Calculated properties

DFT (PBEsol) gives Si2Ti2V [P4/mbm] (uniaxial strain ε = -0.5% along [110]) (remark: without LO-TO splitting) a highest zone-center phonon frequency of 490 cm-1.